DFT results

crystal; space group; theory; hole mass (harmonic mean over directions) [m_e]
cesium tellurate; I4/mmm; DFT-r2SCAN; 1.723